First-principles data

CuGe2P3 (Cm) was studied in DFT-PBEsol, where its unit cell volume equals 227.8 Å³ and its number of formula units Z equals 2. Al3B4Sb5As2 (Imm2) was studied in DFT-r2SCAN, where its unit cell volume equals 591.1 Å³ and its number of formula units Z equals 2. Within SevenNet-0 (machine-learned potential), RuMo5Al2 (P-4m2) is found to have a unit cell volume (8 atoms) of 122.2 Å³. Within DFT-PBE, InBNP (P3m1) is found to have a unit cell volume (4 atoms) of 56.48 Å³. Within PET-OMat-S (machine-learned potential), TiCoSi (Pnma) is found to have a unit cell volume of 156.5 Å³ and a number of atoms in the cell of 12. Cu5MnF12 (C2/m) was studied in r2SCAN+U, where its unit cell volume equals 417.6 Å³ and its number of atoms in the cell equals 36. Within DFT-r2SCAN, Ti8AgAuGa6 (I4/mmm) is found to have a unit cell volume of 504.0 Å³ and a number of atoms in the cell of 32. Within r2SCAN+rVV10, Bi4Te (P3m1) is found to have a unit cell volume (Z = 3) of 521.6 Å³. Ga3AsS3 (R3m) was studied in r2SCANh, where its unit cell volume (hexagonal axes, Z = 3) equals 451.3 Å³. Within r2SCAN+rVV10, C6I6 (P21/c) is found to have a unit cell volume of 598.3 Å³ and a number of formula units Z of 2. Within DFT-r2SCAN, MoAgSi2 (C2/m) is found to have a unit cell volume (Z = 8) of 471.4 Å³ and a volume per atom of 14.73 Å³. AlAs was studied in PBE+D4, where its unit cell volume (8 atoms) equals 182.1 Å³.